Computed values

formula & space group & system & method & result & measured \\
\hline
C$_{10}$H$_{22}$Cl$_4$N$_2$Pd & No. 14 & - & r2SCAN+rVV10 shifted to the HSE06 gap & static refractive index n(0) 1.71; high-frequency dielectric constant ε$_∞$ 2.92; real part of the complex refractive index at 589 nm 1.74; static electronic birefringence 0.027; birefringence at 589 nm 0.028; ν$_d$ 25 & - \\
Cs$_2$Hf$_7$O$_{15}$ & No. 12 & (1 0 0) face & r2SCAN & E$_{surf}$ 0.6 J m⁻² & - \\
TaWRu$_3$ & No. 63 & - & PBEsol & volume per atom 15 A^3/atom & - \\
Au$_3$P$_{11}$ & No. 8 & - & HSE06 + spin-orbit coupling & thermoelectric power of the undoped crystal at 600 K with density-of-states scattering 806 uV/K; thermoelectric power of the undoped crystal at 900 K with density-of-states scattering 555 uV/K & - \\
BiVO$_3$F & No. 14 & - & r2SCAN+U & average Bader charge of Bi 2.05 e; average Bader charge of V 2.18 e; average Bader charge of O -1.15 e; average Bader charge of F -0.79 e & - \\
WRh$_2$Al & No. 123 & +2% biaxial strain in the (100) plane & PBEsol & volume per atom 14 A^3/atom & - \\
iridium(IV) sulfide & No. 62 & on the r2SCAN structure & HSE06 & computed E$_{gap}$ 1.1 eV & optical gap = 0.9 eV (300 K, direct) \\
Li$_5$Co$_2$MnO$_8$ & No. 1 & - & r2SCAN+U & hull distance 10 meV per atom; mass density 4.34 g cm⁻³ & - \\